Calculated properties

OFR2 predicts that the point defect Y_{Sr} in SrMg6Ag2 [P4/mmm] (1 in 4) has a N(E) within ~0.4 eV of EF of 0.434 states/eV per atom.

optPBE-vdW predicts that Sr3PbSn2O9 [P-3m1] (on the lattice of Ba3PbSn2O9) has a N(E) within ~0.4 eV of EF of 0.257 states/eV per atom.

DFT-PBEsol gives ordered Ca3Mg0.5Cd1.5Al [I4mm] a N(E) within ~0.4 eV of EF of 0.608 states/eV per atom, a G_VRH of 24.15 GPa, a polycrystalline Young's modulus (Hill) of 59.07 GPa, a highest Γ-point phonon frequency of the simulation cell of 221.2 1/cm, an alloy formation enthalpy from the P4/mmm parent compounds Ca3Mg2Al and Ca3Cd2Al of 0.895 meV/atom and a Poisson's ratio (Voigt–Reuss–Hill average) of 0.223.

DFT-PBEsol gives Mn2FeNi9 [P-3m1] a N(E) within ~0.4 eV of EF of 0.937 states/eV per atom, a spin polarization near the Fermi level of -3.02 %, a G_VRH of 109.3 GPa, a polycrystalline Young's modulus (Hill) of 279.3 GPa, a c11 of 383.0 GPa and a c12 of 136.0 GPa.